Computed values

Calculations on BiHfIrO6 (P-31c) with HSE06 yield a calculated VBM–CBM gap of 0.75 eV.
Calculations on SnSbO4 (I41md) with r2SCAN yield a reflectance at 450 nm of 6 %, a reflectance at 550 nm of 17 %, a reflectance at 633 nm of 18 % and a reflectance at 650 nm of 17 %.
With SevenNet-l3i5 (machine-learned potential), we obtain for Al<sub>4</sub>Nb<sub>7</sub>Mo (I4/mmm) (remark: doubtful: it relaxed to a cell whose proportions differ from the given one's by over 8%) a lowest zone-center optical phonon frequency (negative if imaginary) of -31.24 cm-1.
Calculations on Ga<sub>4</sub>SiC<sub>4</sub> (P6<sub>3</sub>mc) (+1.5% isotropic strain within the (0001) plane) with PBE0 yield a calculated direct gap E<sub>g</sub>,dir of 3.460 eV.
Calculations on Y5Rh4Pt (P4/mmm) with r2SCAN yield a position of the reflectivity dip of 430 nm and a reflectivity at the bottom of the spectral dip of 34 %.
With r2SCAN, we obtain for FrSO<sub>3</sub>F (P2<sub>1</sub>/c) a S–O nearest-neighbor distance of 1.44 Å, a S–F nearest-neighbor distance of 1.62 Å and a Fr–O nearest-neighbor distance of 3.22 Å.
Calculations on a substitutional Ge impurity at the Ga site in digallium tritelluride (Cc) with the study of a defect in HSE06 (with r2SCAN+rVV10's lattice and size correction) yield an acceptor transition level of the defect above the valence band maximum (HSE06) of 0.66 eV, a deepest defect level from the nearest band edge (HSE06) of 0.66 eV and a HSE06 depth of the Ge donor level below the CBM of 0.71 eV.
With r2SCAN, we obtain for ZnSiAsP (Cc) a ρ<sub>calc</sub> of 4.11 g/cc, an energy relative to competing phases of 4 meV/atom and a cohesive energy E<sub>c</sub> of 3.44 eV per atom.
With r2SCAN, we obtain for Pb<sub>2</sub>MgReO<sub>6</sub> (Fm-3m) a density of states at the Fermi energy including spin-orbit interaction of 0.33 per eV per atom.
With r2SCAN, we obtain for Ni<sub>2</sub>PtCu (I4/mmm) a density of states at the Fermi energy including spin-orbit interaction of 0.80 per eV per atom and a cohesion energy calculated with SO coupling of 4.61 eV per atom.
Calculations on MgCdTe<sub>2</sub> (P3m1) with r2SCAN+rVV10 yield a lattice vibrational free energy at 50 K of 22 meV/atom, a lattice vibrational free energy at 100 K of 15 meV/atom, a lattice vibrational free energy at 200 K of -13 meV/atom, a lattice vibrational free energy at 298 K of -53 meV/atom, a lattice vibrational free energy at 600 K of -217 meV/atom and a lattice vibrational free energy at 1000 K of -495 meV/atom.
Calculations on C<sub>2</sub>HgN<sub>2</sub>Se<sub>2</sub> (C2/m) (at a pressure of 1 GPa) with rev-vdW-DF2 yield a cell volume per atom of 20.3 Å3/atom.